Simulation summary

compound, space group, theory, result
ordered Cu2HgSn0.5Ge0.5Se4, "Amm2, No. 38", r2SCAN, unit cell volume (32 atoms) 767.6 Å³
SrCa6Si, "P4/mmm, No. 123", PBEsol, unit cell volume (8 atoms) 277.3 Å³
CuIn3Si2, "P-1, No. 2", r2SCAN, unit cell volume 1579 Å³; number of formula units Z 12
CuPt-ordered Ga2PAs, R3m, PBE, unit cell volume (hexagonal axes) 267.0 Å³; number of formula units Z 3; volume per atom 22.25 Å³
Sc2SbO, "Pmmn, No. 59", r2SCAN, unit cell volume 144.2 Å³; number of atoms in the cell 8
Sc2InGaSe6, "P-6m2, No. 187", MACE-MPA-0 (machine-learned potential), unit cell volume 261.7 Å³; number of formula units Z 1
TmCoNi3B4, "Pmn2_1, No. 31", PBE, unit cell volume 176.0 Å³; number of formula units Z 2; volume per atom 9.780 Å³
In5GaN6, "P2/m, No. 10", HSE06, unit cell volume 143.7 Å³; number of formula units Z 1
BiAsO4, P21/c, r2SCAN, unit cell volume 323.5 Å³; number of formula units Z 4; volume per atom 13.48 Å³
Ag2CuAl, P2/m, BEEF-vdW, unit cell volume (Z = 1) 64.85 Å³
FeSc2Ge2, "Immm, No. 71", PBEsol, unit cell volume (Z = 2) 165.2 Å³
Co3NiSi4, R3, GFN1-xTB (tight binding), unit cell volume (hexagonal axes) 280.4 Å³; number of atoms in the cell 24
dichromium carbide, "I4/mcm, No. 140", PBEsol, unit cell volume (Z = 4) 104.7 Å³; volume per atom 8.721 Å³
YW4Cu3O12, "Im-3, No. 204", r2SCAN, unit cell volume 434.8 Å³; number of formula units Z 2; volume per atom 10.87 Å³
SrGaTaSe5, "C2/c, No. 15", PBEsol, unit cell volume (32 atoms) 829.1 Å³; volume per atom 25.91 Å³
BaHfPd2Sb2, "P-3m1, No. 164", PBEsol, unit cell volume (6 atoms) 143.2 Å³